| Crystal | Symmetry | Case | Method | Result | lab value |
|---|---|---|---|---|---|
| strontium yttrium niobate (Sr2YNbO6) | P2_1/c, #14 | - | BLYP | static dielectric constant κ 39 | static permittivity = 32 (ceramic, microwave frequency) |
| Pt2Mo-type VNi2 | Immm, #71 | T = 600 K | r2SCAN | third-order force as a percentage of the second-order force for classical thermal displacements 20; percentage of the inverse lifetime of heat-carrying phonons due to four-phonon collisions 18; off-diagonal contribution to lattice thermal conductivity in percent 1 | - |